Calculated properties

Task: estimate the r2SCAN+rVV10 result for NiAs-type CrTe (P63/mmc).
Answer: conventional cell volume (Z = 2) 93.52 Å³

Q: What does r²SCAN give for PbGe (P3m1)?
A: The unit cell volume is 254.8 Å³, the number of atoms in the cell is 8 and the volume per atom is 31.86 Å³.

Task: estimate the mBEEF result for VPd2 (Immm).
Answer: volume of the conventional unit cell 83.66 Å³ and number of atoms in the cell 6

Task: estimate the r²SCAN result for RbK2LaBr6 (R3).
Answer: unit cell volume (hexagonal axes, 30 atoms) 1253 Å³ and volume per atom 41.76 Å³

Task: estimate the HSEsol result for GaAl3O6 (Cm).
Answer: conventional cell volume (20 atoms) 188.4 Å³

Task: estimate the GGA-PBEsol result for Nb2Cu3Ag (P-6m2).
Answer: unit-cell volume (6 atoms) 85.11 Å³

Q: What does LDA give for scheelite-type RbTcO4 (I41/a)?
A: The volume of the conventional unit cell is 406.7 Å³ and the number of atoms in the cell is 24.

Q: What does MACE-MPA-0+D3(BJ) (machine-learned potential) give for SbAs3Se2Te4 (Pm)?
A: The conventional cell volume is 271.4 Å³, the number of atoms in the cell is 10 and the volume per atom is 27.14 Å³.